DFT results

Crystal & Space group & System & Functional & Result \\
\hline
Ba$_{14}$Cu$_{2}$In$_{4}$N$_{7}$ & P2/m & - & r2SCAN+rVV10 & largest magnetic moment from the spin density integrated over an atomic sphere 0.40 Bohr magnetons \\
InGeCrF6 & P3 & on the lattice of InSnCrF6 & rVV10 & largest local spin magnetic moment μ$_{spin}$ 2.472 Bohr magnetons \\
KHgPuS3 & Cmcm & - & hybrid DFT (HSE06) & calculated E$_{g}$ 1.92 eV \\
NiCu4Au & C2/m & - & DFT (r2SCAN) & unscreened free-electron (Drude) plasma energy 6.37 eV; minimum unscreened plasma energy over polarizations 6.14 eV; Q$_{LSP}$ (−ε′/ε″) at 633 nm 0.69; solar absorptivity of the opaque material 30 %; visible light transmittance of a 10 nm film 27 %; width of the hyperbolic region 0.00 eV \\